Fr2NaAsBr6 [Fm-3m], neutral Na vacancy, 40-atom cell | HSE06 | calculated HOMO-LUMO gap: 0.000 eV